First-principles data

| Formula | Symmetry | Theory | Result |
|---|---|---|---|
| ZnCu2SiS2Se2 | No. 1 | PBEsol | volume of the conventional unit cell (Z = 1) 153.0 Å³; volume per atom 19.12 Å³ |
| K6HCl3 | No. 156 | r²SCAN+rVV10 | volume of the conventional unit cell (10 atoms) 365.6 Å³ |
| CoPt3Ni3 | R3m | PBEsol | volume of the conventional unit cell (hexagonal axes, Z = 3) 267.7 Å³ |
| WCr5 | Cmmm | PET-OMat-S (machine-learned potential) | volume of the conventional unit cell 149.2 Å³; number of atoms in the cell 12 |